First-principles data

Task: estimate the PBEsol+DMFT result for TaOsFeZn in Imm2.
Answer: γ 18.728 mJ/(mol K²)

Q: What does PET-OMAD-S (machine-learned potential) give for Y$_{4}$As$_{3}$Sb in Cmmm?
A: The wavenumber of the lowest-lying optical phonon at the Brillouin zone centre (negative if imaginary) is 78.72 cm⁻¹, the average linear CTE at 300 K is 11.70 ppm/K, the Grüneisen γ(300 K) is 1.595, the heat capacity C$_{p}$ at 300 K is 194.48 J/(mol K) and the entropy S at T = 298.15 K is 285.76 J/(mol K).

Task: estimate the DFT (r2SCAN) result for CrZnAl$_{2}$ in I$\bar{4}$m2.
Answer: ΔE$_{hull}$ 57 meV/atom, cohesive energy of the solid 3.14 eV/atom, electronic density of states at the Fermi level N(E$_{F}$) 0.40 per eV per atom, band value of the electronic specific heat coefficient 3.76 mJ/(mol K²) and density 4.89 g/cm3

Task: estimate the DFT (r2SCAN) result for ZrMn$_{6}$Sn$_{6}$ in P6/mmm.
Answer: ΔE$_{hull}$ 7 meV/atom, cohesive energy of the solid 3.57 eV/atom, electronic density of states at the Fermi level N(E$_{F}$) 0.75 per eV per atom, band value of the electronic specific heat coefficient 22.9 mJ/(mol K²), density 7.69 g/cm3 and heat of formation with spin-orbit effects included -0.140 eV/atom

Q: What does r2SCAN+U give for orthorhombic thulium orthochromite (TmCrO3)?
A: The vibrational contribution to the entropy at 50 K is 5.5 J/(mol K), the vibrational contribution to the entropy at 100 K is 21.0 J/(mol K), the vibrational contribution to the entropy at 200 K is 57.5 J/(mol K), the vibrational contribution to the entropy at 298 K is 91.0 J/(mol K), the vibrational contribution to the entropy at 600 K is 165.5 J/(mol K) and the vibrational contribution to the entropy at 1000 K is 226.0 J/(mol K).

Task: estimate the DFT (r2SCAN) result for CuInSeS in I212121.
Answer: isochoric heat capacity C$_{V}$ at T = 50 K 35.2 J/(mol K), isochoric heat capacity C$_{V}$ at T = 100 K 64.4 J/(mol K), isochoric heat capacity C$_{V}$ at T = 200 K 87.2 J/(mol K), isochoric heat capacity C$_{V}$ at T = 298 K 93.6 J/(mol K), isochoric heat capacity C$_{V}$ at T = 600 K 98.0 J/(mol K) and isochoric heat capacity C$_{V}$ at T = 1000 K 99.2 J/(mol K)

Q: What does PBEsol+DMFT give for BaLaCuO$_{4}$ in I4mm (+2% equibiaxial strain in (001))?
A: The γ is 5.040 mJ/(mol K²).

Q: What does DFT (r2SCAN) give for Y$_{6}$BSe$_{5}$ in C2/m?
A: The ΔE$_{hull}$ is 0.0 meV/atom, the cohesive energy of the solid is 5.48 eV/atom, the electronic density of states at the Fermi level N(E$_{F}$) is 0.38 per eV per atom, the band value of the electronic specific heat coefficient is 10.7 mJ/(mol K²) and the density is 5.55 g/cm3.

Q: What does DFT (r2SCAN) give for Y$_{2}$Ni$_{3}$RuP$_{4}$ in P$\bar{4}$m2?
A: The ΔE$_{hull}$ is 64 meV/atom, the cohesive energy of the solid is 5.25 eV/atom, the electronic density of states at the Fermi level N(E$_{F}$) is 0.22 per eV per atom, the band value of the electronic specific heat coefficient is 5.1 mJ/(mol K²) and the density is 6.61 g/cm3.

Task: estimate the PBEsol+DMFT result for a (110)-oriented surface of HfRuFeGa in F$\bar{4}$3m (4.3 Å thick layer).
Answer: γ 31.764 mJ/(mol K²)

Task: estimate the r2SCAN+U result for CrTiMoO$_{6}$ in P4$_{2}$nm.
Answer: isochoric heat capacity C$_{V}$ at T = 50 K 13.5 J/(mol K), isochoric heat capacity C$_{V}$ at T = 100 K 51.3 J/(mol K), isochoric heat capacity C$_{V}$ at T = 200 K 124.2 J/(mol K), isochoric heat capacity C$_{V}$ at T = 298 K 164.7 J/(mol K), isochoric heat capacity C$_{V}$ at T = 600 K 206.1 J/(mol K) and isochoric heat capacity C$_{V}$ at T = 1000 K 217.8 J/(mol K)

Task: estimate the r2SCAN+U result for Mg$_{2}$VO$_{3}$ in P$\bar{3}$m1.
Answer: vibrational contribution to the entropy at 50 K 1.2 J/(mol K), vibrational contribution to the entropy at 100 K 10.2 J/(mol K), vibrational contribution to the entropy at 200 K 47.4 J/(mol K), vibrational contribution to the entropy at 298 K 87.0 J/(mol K), vibrational contribution to the entropy at 600 K 176.4 J/(mol K) and vibrational contribution to the entropy at 1000 K 249.0 J/(mol K)

Q: What does DFT (r2SCAN) give for Mn$_{2}$NiPd$_{6}$ in Fmmm?
A: The ΔE$_{hull}$ is 34 meV/atom, the cohesive energy of the solid is 4.26 eV/atom, the electronic density of states at the Fermi level N(E$_{F}$) is 0.68 per eV per atom, the band value of the electronic specific heat coefficient is 14.49 mJ/(mol K²) and the density is 10.36 g/cm3.

Task: estimate the DFT (r2SCAN) result for Cs$_{4}$AgAu$_{3}$ in Pmm2.
Answer: ΔE$_{hull}$ 18 meV/atom, cohesive energy of the solid 2.25 eV/atom, electronic density of states at the Fermi level N(E$_{F}$) 0.05 per eV per atom, band value of the electronic specific heat coefficient 0.88 mJ/(mol K²), density 6.22 g/cm3 and heat of formation with spin-orbit effects included -0.236 eV/atom

Q: What does DFT (r2SCAN) give for Fe2Pt8Zn in C2/m?
A: The ΔE$_{hull}$ is 55 meV/atom, the cohesive energy of the solid is 5.40 eV/atom, the electronic density of states at the Fermi level N(E$_{F}$) is 0.64 per eV per atom, the band value of the electronic specific heat coefficient is 16.6 mJ/(mol K²), the density is 17.83 g/cm3 and the heat of formation with spin-orbit effects included is -0.270 eV/atom.

Q: What does PET-OMAD-S (machine-learned potential) give for Ge$_{2}$TeSe in Pm?
A: The average linear CTE at 300 K is 12.23 ppm/K, the Grüneisen γ(300 K) is 0.904, the heat capacity C$_{p}$ at 300 K is 98.04 J/(mol K) and the entropy S at T = 298.15 K is 170.32 J/(mol K).